Calculated properties

orthorhombic Ru5CuAl6 (space group Immm, No. 71) by HSE12s => DOS near E_F (about ±0.4 eV) 0.286 states/eV per atom
rhombohedral VMoMnFeAl (space group R3m, No. 160) by HSE => DOS near E_F (about ±0.4 eV) 0.371 states/eV per atom
rhombohedral Al4Hf2ZrC6 (space group R-3m, No. 166), neutral hydrogen interstitial (H_i), 52-atom cell by SG4 => DOS near E_F (about ±0.4 eV) 0.103 states/eV per atom
TiAuAl (space group Cmcm) by LDA => DOS near E_F (about ±0.4 eV) 0.869 states/eV per atom
monoclinic Pt3TeSe4S (space group Cm, No. 8) by r²SCAN+D3(BJ) => DOS near E_F (about ±0.4 eV) 0.203 states/eV per atom, energy relative to the composition-weighted average of Pt3TeS5 and Pt3TeSe5 in their Cm forms 3.017 meV per atom
monoclinic SnGe11 (space group Pm, No. 6), neutral germanium monovacancy (V_Ge) (site 5 of 11), 24-atom cell by GFN1-xTB (tight binding) => DOS near E_F (about ±0.4 eV) 0.331 states/eV per atom
delta-Pd2Al3 (space group P-3m1), Sb substituting for Pd, 1 in 12 by r²SCAN+SOC => DOS near E_F (about ±0.4 eV) 0.200 states/eV per atom
monoclinic Hf5Ti2C7 (space group C2/m, No. 12), nitrogen substituting for carbon (N_C) (site 2 of 4), 1 in 21 by r²SCAN+SOC => DOS near E_F (about ±0.4 eV) 0.125 states/eV per atom
hexagonal MgCu2 (space group P6_3/mmc, No. 194), manganese substituting for magnesium (Mn_Mg), 1 in 12 by r²SCAN+rVV10 => DOS near E_F (about ±0.4 eV) 0.371 states/eV per atom, spin polarization near the Fermi level -4.17 %, cell spin magnetic moment 4.501 μB, maximum site-projected spin moment 4.322 μB
tetragonal FeAl2B2 (space group P4/mbm, No. 127), cadmium substituting for aluminum (Cd_Al), 1 in 16 by r²SCAN => DOS near E_F (about ±0.4 eV) 0.317 states/eV per atom, spin polarization near the Fermi level 6.23 %, cell spin magnetic moment 1.697 μB, maximum site-projected spin moment 0.525 μB
monoclinic Sc3In2Te6 (space group C2/m, No. 12) by HSE => DOS near E_F (about ±0.4 eV) 0.225 states/eV per atom
tetragonal Ba3CaTa4Ir4 (space group I4mm, No. 107) by LDA => DOS near E_F (about ±0.4 eV) 0.835 states/eV per atom
monoclinic FeCoPd4Ni5 (space group Cm, No. 8), -3% biaxial strain in the (001) plane by BEEF-vdW => DOS near E_F (about ±0.4 eV) 1.068 states/eV per atom, spin polarization near the Fermi level -59.74 %, maximum site-projected spin moment 2.868 μB
hexagonal YAgAl (space group P-6m2, No. 187) by rSCAN => DOS near E_F (about ±0.4 eV) 0.520 states/eV per atom
monoclinic Y4RhNi (space group C2/c, No. 15) by GGA-PBEsol => DOS near E_F (about ±0.4 eV) 1.055 states/eV per atom
orthorhombic tritungsten carbide (space group Pnma, No. 62), on the lattice of Cr3C by r²SCAN => DOS near E_F (about ±0.4 eV) 0.365 states/eV per atom, isotropic shear modulus μ (Hill approximation) 347.0 GPa, Hill-averaged Young's modulus 935.7 GPa, Poisson's ratio (Voigt–Reuss–Hill average) 0.348, speed of sound (longitudinal, polycrystalline) 7.805 km/s, S-wave velocity of the polycrystalline material 3.764 km/s
Hf2Rh (space group Fd-3m), neutral Rh vacancy, 24-atom cell by MS-B86bl => DOS near E_F (about ±0.4 eV) 0.933 states/eV per atom
D019 WIr3 by rSCAN => DOS near E_F (about ±0.4 eV) 0.558 states/eV per atom
La2AgBi (space group P4/mmm), Cd substituting for Ag, 1 in 8 by GGA-PBEsol => DOS near E_F (about ±0.4 eV) 0.879 states/eV per atom
hexagonal HfCuGa (space group P-6m2, No. 187) by SCAN+rVV10 => DOS near E_F (about ±0.4 eV) 0.339 states/eV per atom
Sb3AsS3 (space group R-3m), +1.5% biaxial strain in the (0001) plane, other dimensions held by r²SCAN+D3(BJ) => DOS near E_F (about ±0.4 eV) 0.082 states/eV per atom, ΔE vs. the undeformed cell 4.497 meV per atom, mean in-plane stress σ_∥ (positive = tensile) 1.904 GPa
cubic Fe5Al8 (space group I-43m, No. 217), palladium substituting for iron (Pd_Fe) (12-fold site), 1 in 10 by r²SCAN => DOS near E_F (about ±0.4 eV) 0.387 states/eV per atom, spin polarization near the Fermi level -38.70 %, cell spin magnetic moment 14.9 μB, maximum site-projected spin moment 2.308 μB
Nb5Ru (space group C2/m) by r²SCAN => DOS near E_F (about ±0.4 eV) 0.710 states/eV per atom
tetragonal MgMnSn (space group P4/nmm, No. 129) by HSEsol => DOS near E_F (about ±0.4 eV) 0.277 states/eV per atom, spin polarization near the Fermi level -20.60 %, maximum site-projected spin moment 4.335 μB